Simulation summary

TiNiSi-type LaPtSn by PBEsol -> conventional cell volume 280.6 Å³, number of atoms in the cell 12
GaAlAs2 in Pmn21 by r2SCAN -> cell volume 182.6 Å³, number of formula units Z 2